DFT results

Within r2SCAN+rVV10, Pnma YF3(010) on P42/mnm IrO2(100) (remark: this method missed its lab check) is found to have a film's static dielectric constant along the surface normal of 8.95.